First-principles data

## Rh2S3 (Pbcn)
r2SCAN results
volume of the unit cell: 315.0 Å³
number of atoms in the cell: 20

## CaHgBi (F-43m, cubic)
PBE+D3 results
unit-cell volume: 372.3 Å³
number of atoms in the cell: 12
volume per atom: 31.02 Å³

## Bi2Se (P-3m1, trigonal)
PBEsol results
unit cell volume (12 atoms): 360.6 Å³
volume per atom: 30.05 Å³

## In4GaAs5 (Imm2, orthorhombic)
OFR2 results
unit-cell volume: 537.2 Å³
number of formula units Z: 2